Computed values

monoclinic MgHg3SeTe2S (space group Pm) was studied in r2SCAN+rVV10, where its unit-cell volume equals 242.8 Å³ and its number of atoms in the cell equals 8.
Within PET-MAD-S 1.6 (machine-learned potential), trigonal CsKZrF6 (space group P312) is found to have a cell volume of 207.6 Å³ and a number of atoms in the cell of 9.